First-principles data

| compound | symmetry | theory | result |
|---|---|---|---|
| La2Pt6Sn | C2/m | DFT (r2SCAN) | mean La Bader volume 19.9 Å^3; mean Pt Bader volume 20.8 Å^3; mean Sn Bader volume 16.4 Å^3 |
| La-Ni-Cu compound LaNi2Cu10 | Fmmm, orthorhombic | DFT (r2SCAN) | mean La Bader volume 19.4 Å^3; mean Ni Bader volume 12.2 Å^3; mean Cu Bader volume 12.7 Å^3 |
| chernovite-(Y) (yttrium arsenate) | - | DFT (r2SCAN) | mean Y Bader volume 11.9 Å^3; mean As Bader volume 7.6 Å^3; mean O Bader volume 14.8 Å^3 |
| CsAuSe3 (cesium gold selenide) | C2/c, monoclinic | r²SCAN+rVV10 | mean Cs Bader volume 37.0 Å^3; mean Au Bader volume 29.0 Å^3; mean Se Bader volume 29.7 Å^3 |
| Sc2Ni2Ge (scandium nickel germanide) | Immm, orthorhombic | DFT (r2SCAN) | mean Sc Bader volume 11.3 Å^3; mean Ni Bader volume 17.3 Å^3; mean Ge Bader volume 21.0 Å^3 |
| RbLiGa2Cl8 (rubidium lithium gallium chloride) | R-3, rhombohedral | r²SCAN+rVV10 | mean Rb Bader volume 28.5 Å^3; mean Li Bader volume 3.8 Å^3; mean Ga Bader volume 10.9 Å^3; mean Cl Bader volume 30.7 Å^3 |
| ZrCu3Zn | P21/m | DFT (r2SCAN) | mean Zr Bader volume 14.4 Å^3; mean Cu Bader volume 14.3 Å^3; mean Zn Bader volume 13.7 Å^3 |
| Ti5Nb5Si6 (titanium niobium silicide) | Amm2, orthorhombic | DFT (r2SCAN) | mean Ti Bader volume 10.3 Å^3; mean Nb Bader volume 16.5 Å^3; mean Si Bader volume 19.1 Å^3 |
| ordered W0.5Mo0.5 | Imma, orthorhombic | DFT (r2SCAN) | mean W Bader volume 16.5 Å^3; mean Mo Bader volume 15.1 Å^3 |
| NbMoPt14 | P4/mmm | DFT (r2SCAN) | mean Nb Bader volume 11.2 Å^3; mean Mo Bader volume 11.9 Å^3; mean Pt Bader volume 15.9 Å^3 |
| Li3CuB3O7 | P-1, triclinic | r²SCAN+U | mean Li Bader volume 3.1 Å^3; mean Cu Bader volume 9.9 Å^3; mean B Bader volume 1.5 Å^3; mean O Bader volume 15.9 Å^3 |
| Yb-Tl compound YbTl3 | Pm-3m, cubic | DFT (r2SCAN) | mean Yb Bader volume 18.4 Å^3; mean Tl Bader volume 29.9 Å^3 |
| Pt-Ag-Au compound PtAgAu14 | Amm2, orthorhombic | DFT (r2SCAN) | mean Pt Bader volume 17.9 Å^3; mean Ag Bader volume 14.9 Å^3; mean Au Bader volume 17.5 Å^3 |
| C22H14N2 | P-1, triclinic | r²SCAN+rVV10 | mean C Bader volume 12.2 Å^3; mean H Bader volume 6.2 Å^3; mean N Bader volume 16.8 Å^3 |
| Ho-Rh-In compound HoRhIn | P-62m, hexagonal | DFT (r2SCAN) | mean Ho Bader volume 16.5 Å^3; mean Rh Bader volume 24.4 Å^3; mean In Bader volume 21.4 Å^3 |
| Ca-Y-Mg compound Ca2YMg5 | I4/mmm, tetragonal | DFT (r2SCAN) | mean Ca Bader volume 17.7 Å^3; mean Y Bader volume 27.0 Å^3; mean Mg Bader volume 32.1 Å^3 |
| La5AsS4 | I4/mmm, tetragonal | r²SCAN+rVV10 | mean La Bader volume 22.7 Å^3; mean As Bader volume 32.7 Å^3; mean S Bader volume 28.7 Å^3 |
| ordered Cs0.5K0.5Cl | R-3m, rhombohedral | r²SCAN+rVV10 | mean Cs Bader volume 38.9 Å^3; mean K Bader volume 22.0 Å^3; mean Cl Bader volume 39.4 Å^3 |
| HoCoC2 | Amm2 | DFT (r2SCAN) | mean Ho Bader volume 13.8 Å^3; mean Co Bader volume 12.2 Å^3; mean C Bader volume 10.4 Å^3 |
| Cs3Mg2Br5Cl2 | I4/mmm | r²SCAN+rVV10 | mean Cs Bader volume 37.7 Å^3; mean Mg Bader volume 5.9 Å^3; mean Br Bader volume 36.0 Å^3; mean Cl Bader volume 37.3 Å^3 |
| La-Sc-Mg compound La6ScMg5 | Cmmm, orthorhombic | DFT (r2SCAN) | mean La Bader volume 32.9 Å^3; mean Sc Bader volume 36.4 Å^3; mean Mg Bader volume 28.8 Å^3 |
| Co3PdPt4 | Cmmm | DFT (r2SCAN) | mean Co Bader volume 10.1 Å^3; mean Pd Bader volume 14.1 Å^3; mean Pt Bader volume 16.8 Å^3 |
| Sr2CaAg3Bi4 | P-4m2 | r²SCAN+rVV10 | mean Sr Bader volume 22.8 Å^3; mean Ca Bader volume 15.3 Å^3; mean Ag Bader volume 26.3 Å^3; mean Bi Bader volume 39.1 Å^3 |
| Cu5Sn2Te7 (copper tin telluride) | C2, monoclinic | r²SCAN+rVV10 | mean Cu Bader volume 16.7 Å^3; mean Sn Bader volume 26.3 Å^3; mean Te Bader volume 35.7 Å^3 |